Computed values

r2SCAN gives trigonal dilithium hexafluorozirconate a square root of the per-axis mean-square displacement (MSD) of Li at 0 K of 0.087 angstrom, a square root of the per-axis mean-square displacement (MSD) of Zr at 0 K of 0.036 angstrom and a square root of the per-axis mean-square displacement (MSD) of F at 0 K of 0.063 angstrom.
r2SCAN gives SrSc2S4 [#62] a square root of the per-axis mean-square displacement (MSD) of Sr at 0 K of 0.043 angstrom, a square root of the per-axis mean-square displacement (MSD) of Sc at 0 K of 0.047 angstrom and a square root of the per-axis mean-square displacement (MSD) of S at 0 K of 0.051 angstrom.